Q: What does DFT-r2SCAN give for Al2Au3Y (space group Cmmm)?
A: The resistivity times mean free path along worst axis is 14.4 ×10⁻¹⁶ Ω m².

Task: estimate the DFT-r2SCAN result for CuTa2 (space group I4/mmm).
Answer: resistivity times mean free path along worst axis 15.3 ×10⁻¹⁶ Ω m²

Q: What does r2SCAN+rVV10 give for Bi3Pt2Sb (space group P21)?
A: The resistivity times mean free path along worst axis is 39.6 ×10⁻¹⁶ Ω m².

Task: estimate the DFT-r2SCAN result for GaCu (space group P6/mmm).
Answer: resistivity times mean free path along worst axis 11.1 ×10⁻¹⁶ Ω m²

Task: estimate the DFT-r2SCAN result for LaRh2GaSb (space group P4/nmm).
Answer: resistivity times mean free path along worst axis 22.6 ×10⁻¹⁶ Ω m²

Task: estimate the DFT-r2SCAN result for Ta2Ti4Ge5 (space group Ibam).
Answer: resistivity times mean free path along worst axis 57.1 ×10⁻¹⁶ Ω m²

Q: What does DFT-r2SCAN give for PtCuZn3 (space group C2/c)?
A: The resistivity times mean free path along worst axis is 13.4 ×10⁻¹⁶ Ω m².

Q: What does DFT-r2SCAN give for Sr2ScRh4As3 (space group P-4m2)?
A: The resistivity times mean free path along worst axis is 27.9 ×10⁻¹⁶ Ω m².